Simulation summary

calcium silicon nitride (Pca2$_{1}$, orthorhombic) was studied in r2SCAN+U ΔSCF, scaled to measurement, where its estimated energy of Ce³⁺'s lowest 4f-5d absorption equals 2.27 eV. Within r2SCAN+U ΔSCF, scaled to measurement, Li2GdSiO3N (Cm) is found to have an estimated energy of Ce³⁺'s lowest 4f-5d absorption of 3.13 eV. Within r2SCAN+U ΔSCF, scaled to measurement, YLu$_{3}$O$_{6}$ (Ia-3, cubic) is found to have an estimated energy of Ce³⁺'s lowest 4f-5d absorption of 2.44 eV.